Interstitial Ar diffusion in zinc-blende cadmium telluride (q=0) was studied in RPA+ on r2SCAN's orbitals (remark: this method missed its lab check), where its migration energy for three-dimensional diffusion equals 0.87 eV.